Simulation summary

* amorphous S-As-Sb (27 at.% As and 18 at.% Sb, balance S): r²SCAN+D3 (remark: a learned potential made the glass) calculated electronic band gap ignoring tail states 1.93 eV
* amorphous Te-Ge-Se-Si (30 at.% Ge, 15.5 at.% Se and 8 at.% Si, balance Te): HSE06 (remark: a learned potential made the glass) calculated electronic band gap ignoring tail states 1.384 eV
* amorphous Ge18Si10Se51.1S20.9: HSE06 (remark: a learned potential made the glass) calculated electronic band gap ignoring tail states 2.617 eV
* amorphous Ge28Si17Sb8S29.1Te17.9: HSE06 (remark: a learned potential made the glass) calculated electronic band gap ignoring tail states 1.779 eV
* amorphous S-Ge-Ga-Si (35 at.% Ge, 15 at.% Ga and 10 at.% Si, balance S): r²SCAN+D3 (remark: a learned potential made the glass) calculated electronic band gap ignoring tail states 1.45 eV